{"formula": "intermetallic TaNb₃", "sg": "Fm3̄m, No. 225", "xc": "MACE-MPA-0 (machine-learned potential)", "volume of the unit cell (16 atoms) [Å³]": 292.4}
{"formula": "Ta4Nb5W2", "sg": "P-1", "xc": "DFT (r2SCAN)", "volume of the unit cell (Z = 1) [Å³]": 193.2}
{"formula": "barium samarium iron sulfide BaSm₂FeS₅", "sg": "I4/mcm, No. 140", "xc": "DFT (r2SCAN)", "volume of the unit cell [Å³]": 819.7, "number of atoms in the cell": 36, "volume per atom [Å³]": 22.77}
{"formula": "trigonal lithium niobate", "xc": "MACE-MPA-0 (machine-learned potential)", "volume of the unit cell (hexagonal axes) [Å³]": 335.4, "number of formula units Z": 6}
{"formula": "isoferroplatinum (FePt₃)", "xc": "SevenNet-l3i5 (machine-learned potential)", "remark": "not the ground state", "volume of the unit cell (4 atoms) [Å³]": 59.19, "volume per atom [Å³]": 14.80}
{"formula": "wurtzite CdSe", "sg": "P63mc", "xc": "PET-OMat-S (machine-learned potential)", "volume of the unit cell [Å³]": 119.6, "number of formula units Z": 2}
{"formula": "intermetallic Ta₂NbCo₂Cu", "sg": "I4/mmm, No. 139", "xc": "MACE-MPA-0 (machine-learned potential)", "volume of the unit cell (24 atoms) [Å³]": 347.1}
{"formula": "Ge₅Si", "sg": "P2₁, No. 4", "xc": "GFN1-xTB (tight binding)", "volume of the unit cell (Z = 2) [Å³]": 263.7}
{"formula": "intermetallic LuY", "sg": "Pm3̄m, No. 221", "xc": "DFT (PBEsol)", "volume of the unit cell [Å³]": 59.09, "number of atoms in the cell": 2}
{"formula": "gallium aluminum phosphide GaAl₂P₃", "sg": "P3m1, No. 156", "xc": "DFT (PBE)", "volume of the unit cell (6 atoms) [Å³]": 125.2, "volume per atom [Å³]": 20.86}
{"formula": "Cu5Si2S", "sg": "P21/m", "xc": "DFT (r2SCAN)", "volume of the unit cell (48 atoms) [Å³]": 673.9}
{"formula": "thallium zinc iodide Tl₂ZnI₄", "sg": "P2₁, No. 4", "xc": "r²SCAN+rVV10", "volume of the unit cell [Å³]": 542.1, "number of atoms in the cell": 14}
{"formula": "Sb₂TeI", "sg": "R3̄m, No. 166", "xc": "r²SCAN+rVV10", "volume of the unit cell (hexagonal axes, 24 atoms) [Å³]": 862.1, "volume per atom [Å³]": 35.92}
{"formula": "intermetallic W₃Sn", "sg": "Pm3̄n, No. 223", "xc": "DFT (PBEsol)", "volume of the unit cell (8 atoms) [Å³]": 131.7, "volume per atom [Å³]": 16.47}
{"formula": "Ba2AlNbO6", "sg": "P4/mmm", "xc": "DFT (r2SCAN)", "volume of the unit cell (10 atoms) [Å³]": 128.7}
{"formula": "hafnium tungsten nitride Hf₃WN₆", "sg": "P222₁, No. 17", "xc": "DFT (r2SCAN)", "volume of the unit cell (80 atoms) [Å³]": 986.4}
{"formula": "calcium lanthanum cadmium selenide CaLa₄CdSe₈", "sg": "I4̄, No. 82", "xc": "DFT (PBE)", "volume of the unit cell [Å³]": 745.4, "number of formula units Z": 2}
{"formula": "intermetallic NiCuAl₂", "sg": "P6̄m2, No. 187", "xc": "EAM (force field)", "remark": "doubtful: it relaxed to a cell whose proportions differ from the given one's by over 8%", "volume of the unit cell (Z = 1) [Å³]": 56.22}
{"formula": "Na2O", "sg": "Pn-3m", "xc": "PET-MAD-S 1.6 (machine-learned potential)", "volume of the unit cell (Z = 2) [Å³]": 123.0, "volume per atom [Å³]": 20.50}
{"formula": "intermetallic Hf₇TiCo₄Au₄", "sg": "Cm, No. 8", "xc": "DFT (r2SCAN)", "volume of the unit cell (32 atoms) [Å³]": 555.9}
{"formula": "Ca₂Pb₃As₃O₁₂Cl", "sg": "P6₃/m, No. 176", "xc": "hybrid DFT (HSE06)", "volume of the unit cell [Å³]": 652.7, "number of atoms in the cell": 42}
{"formula": "dolomite-type MgB₂SnO₆", "xc": "DFT (PBEsol)", "volume of the unit cell (hexagonal axes, 30 atoms) [Å³]": 288.6}
{"formula": "Sc2Fe3Ga4", "sg": "Cmc21", "xc": "DFT (r2SCAN)", "volume of the unit cell [Å³]": 558.0, "number of atoms in the cell": 36}
{"formula": "PbCdSSe", "sg": "Pmm2, No. 25", "xc": "PET-OMat-S (machine-learned potential)", "volume of the unit cell [Å³]": 111.0, "number of formula units Z": 1, "volume per atom [Å³]": 27.74}